Simulation summary

* Cu2OS (P-4m2): MACE-MPA-0 (machine-learned potential) unit cell volume 55.79 Å³, number of formula units Z 1, volume per atom 13.95 Å³
* Ge3SSeTe (Imm2): r²SCAN unit cell volume 290.6 Å³, number of atoms in the cell 12
* Ni3Mg2As (R-3m): GGA-PBEsol unit cell volume (hexagonal axes) 240.0 Å³, number of atoms in the cell 18
* MnCuZn2 (Fm-3m): r²SCAN unit cell volume 211.8 Å³, number of atoms in the cell 16
* PbSiGeC (R3m): WC unit cell volume (hexagonal axes, Z = 3) 242.2 Å³
* Al2Cu (I4/mmm): MACE-MPA-0 (machine-learned potential) unit cell volume 87.58 Å³, number of atoms in the cell 6
* AcBO3 (P6_3mc): r²SCAN unit cell volume (Z = 2) 133.6 Å³, volume per atom 13.36 Å³
* Mn2MgN2 (P4_2/nmc): r²SCAN unit cell volume 121.7 Å³, number of formula units Z 2
* SnMgP2 (Pna2_1): r²SCAN unit cell volume (16 atoms) 400.2 Å³
* skutterudite RhSb3: SevenNet-0 (machine-learned potential) unit cell volume (32 atoms) 824.6 Å³
* CuK5Sb2 (R-3m): r²SCAN unit cell volume (hexagonal axes, 24 atoms) 859.4 Å³
* PbBaI (R-3m): vdW-DF-cx unit cell volume (hexagonal axes) 771.0 Å³, number of formula units Z 6
* Hf7O16C (P2_1): r²SCAN unit cell volume (48 atoms) 548.2 Å³
* Hf2PbBaO6 (Pm): MACE-MPA-0 (machine-learned potential) unit cell volume (10 atoms) 147.7 Å³, volume per atom 14.77 Å³
* SnCoRhCeSi (Imm2): GGA-PBEsol unit cell volume 177.9 Å³, number of formula units Z 2
* Mn2CuSrF8 (Cmmm): GGA-PBEsol unit cell volume 331.0 Å³, number of atoms in the cell 24
* delta-MoN (P6_3mc): HSEsol unit cell volume (16 atoms) 154.6 Å³, volume per atom 9.660 Å³
* Nb5Te4 (I4/m): SevenNet-l3i5 (machine-learned potential) unit cell volume (Z = 2) 402.5 Å³
* InSc2Y4BN8 (Pm): PET-OMat-S (machine-learned potential) unit cell volume 226.3 Å³, number of formula units Z 1, volume per atom 14.15 Å³
* tetragonal BiOCl: SevenNet-0+D3(BJ) (machine-learned potential) unit cell volume 111.4 Å³, number of formula units Z 2
* stannite SnCdAg2S4: vdW-DF-cx unit cell volume (Z = 2) 388.5 Å³
* Al5NiCo2 (R-3m): MEAM (force field) unit cell volume (hexagonal axes, Z = 3) 340.8 Å³, volume per atom 14.20 Å³
* HfZr3Si2Ge2 (Pm): PET-MAD-S 1.6 (machine-learned potential) unit cell volume 144.8 Å³, number of formula units Z 1
* LaAuSe2 (C2/m): MACE-MPA-0 (machine-learned potential) unit cell volume (Z = 2) 254.2 Å³